DFT results

Formula; Symmetry; Theory; Result
In3Al2NAs4; R3m; DFT-PBEsol; cell volume V (hexagonal axes, 30 atoms) 700.2 Å³
rosiaite-type PbSb2O6; -; MACE-MPA-0 (machine-learned potential); volume of the conventional unit cell (9 atoms) 137.6 Å³
ScGdO3; P3m1; MACE-MPA-0 (machine-learned potential); volume of the unit cell (Z = 1) 64.87 Å³
ordered Ge0.5Si0.5O2; P-6m2; rigid-ion Morse (force field); "conventional cell volume 226.3 Å³; number of atoms in the cell 12"